Ag-doped CdTe (10^20.7 cm⁻³) grown at 300 °C with an anion share of 0.8 | r²SCAN | decimal logarithm of the hole number density per cubic centimetre 19.40 | log₁₀(solubility/cm⁻³) 18.86 | dopant supersaturation 0.182 eV